Simulation summary

At the r2SCAN level, CrP (Fm-3m, No. 225) (remark: another spin order may be lower) shows a total magnetic moment of 2.94 μB per formula unit.
According to r2SCAN+U, Fe3AsO6 (R-3, No. 148) has a total magnetic moment of 0.00 μB per formula unit.
According to PBE, ZnCuSn2O6 (Cm, No. 8) (remark: another spin order may be lower) has a total magnetic moment of 1.0 μB per formula unit.
At the LDA level, MnN2Se2 (P-3m1) (remark: another spin order may be lower) shows a total magnetic moment of 2.81 μB per formula unit.
According to r2SCANh, CrVMoO7 (P-1) has a total magnetic moment of 0.00 μB per formula unit.
At the r2SCAN+D3 level, La2TeI2 (R-3m, No. 166) shows a total magnetic moment of 0.00 μB per formula unit.
At the r2SCAN+D4 level, GdPd3 (Pm-3m, No. 221) (remark: in its own antiferromagnetic order) shows a total magnetic moment of 0.00 μB per formula unit.
At the LDA level, MnPSe3 (C2/m, No. 12) (remark: not the ground state) shows a total magnetic moment of 4.83 μB per formula unit.